Simulation summary

According to HSE06+D3, CaMg2As2 (P-3m1) has a net magnetic moment per formula unit of 0.00 μB.
At the GGA-PBEsol level, orthorhombic CoFeGe4Mn2Y2 (C222, orthorhombic) (remark: another spin order may be lower) shows a total magnetic moment per formula unit of 5.42 μB.
At the r2SCAN+U level, tetragonal BaMoO6Si2 (I4/m, tetragonal) shows a total spin moment of 0.00 μB per formula unit.
At the GGA-PBEsol level, Mn3NiN (P4/mmm) shows a magnetic moment of 4.57 μB per formula unit.
According to r²SCAN, monoclinic Ge2MgNa4Se6 (C2, monoclinic) has a net magnetic moment per formula unit of 0.00 μB.
At the GGA-PBEsol level, tetragonal Co5Ga2Mn (I4/mmm, tetragonal) shows a total magnetic moment of 8.88 μB/formula unit.
According to rev-vdW-DF2, monoclinic S2Se2VZr (C2/m, monoclinic) (remark: another spin order may be lower) has a magnetic moment per formula unit of 1.03 μB.
According to GAM, Co2NiSn (P4/mmm) (remark: another spin order may be lower) has a total magnetic moment per formula unit of 3.22 μB.
According to PBE+U, rhombohedral CoF8Li5 (R-3m, rhombohedral) has a total magnetic moment per formula unit of 0.00 μB.
At the r²SCAN level, In2CrNpO8 (Cmmm) shows a magnetic moment of 0.00 μB per formula unit.
According to HSEsol, orthorhombic MoO4Tl (Cmmm, orthorhombic) (remark: another spin order may be lower) has a magnetic moment per formula unit of 1.00 μB.
At the r²SCAN level, hexagonal Ge3Hf3Ti2 (P63/mcm, hexagonal) shows a magnetic moment per formula unit of 0.00 μB.